Calculated properties

* V3O4 [I41md]: r2SCAN+U E(lowest non-altermagnetic order) − E(lowest altermagnetic order) 3.0 meV per magnetic atom